Computed values

According to r2SCAN+U, a neutral vacancy on the O sublattice (V_O) in La2Ni2O5 in C2/c (site 8f at 0.23 0.04 0.98, O-rich) has an E_form of 4.51 eV.